| formula | space group | method | remark | result |
|---|---|---|---|---|
| TiVO4 | I-4m2 | r²SCAN | - | total magnetic moment 1.00 μB/formula unit |
| BiCu3O2(SeO3)2Cl | Pmmn | PBE+D3 | in its own antiferromagnetic order | magnetic moment 0.00 μB/formula unit |